| compound | space group | functional | result |
|---|---|---|---|
| CoAl2Si2 | C2/m | r²SCAN | average phonon frequency of the Co atoms 232 1/cm; average phonon frequency of the Al atoms 256 1/cm; average phonon frequency of the Si atoms 293 1/cm |
| Rb2AgVSe4 | Fddd | r2SCAN+rVV10 | average phonon frequency of the Rb atoms 70 1/cm; average phonon frequency of the Ag atoms 89 1/cm; average phonon frequency of the V atoms 300 1/cm; average phonon frequency of the Se atoms 133 1/cm |
| ZnBe3Se4 | P-43m | r²SCAN | average phonon frequency of the Zn atoms 166 1/cm; average phonon frequency of the Be atoms 451 1/cm; average phonon frequency of the Se atoms 169 1/cm |
| ZrTe | P-6m2 | r²SCAN | average phonon frequency ⟨ω⟩ 152 1/cm; Debye characteristic temperature from the first moment of the phonon spectrum 291 K; largest frequency gap in the phonon band structure 0 1/cm; ZPE 28.3 meV per atom; specific heat c_v at 298 K 0.217 J/(g K) |
| K2ZnSiSe4 | Fddd | r2SCAN+rVV10 | average phonon frequency of the K atoms 91 1/cm; average phonon frequency of the Zn atoms 140 1/cm; average phonon frequency of the Si atoms 373 1/cm; average phonon frequency of the Se atoms 132 1/cm |
| SrNi2P4 | Fddd | r²SCAN | average phonon frequency of the Sr atoms 108 1/cm; average phonon frequency of the Ni atoms 192 1/cm; average phonon frequency of the P atoms 302 1/cm |
| rhombohedral bismuth iron oxide | R3c | r2SCAN+U | average phonon frequency of the Bi atoms 97 1/cm; average phonon frequency of the Fe atoms 248 1/cm; average phonon frequency of the O atoms 380 1/cm |
| CaMgIn4S8 | R3m | r²SCAN | average phonon frequency of the Ca atoms 207 1/cm; average phonon frequency of the Mg atoms 220 1/cm; average phonon frequency of the In atoms 113 1/cm; average phonon frequency of the S atoms 230 1/cm |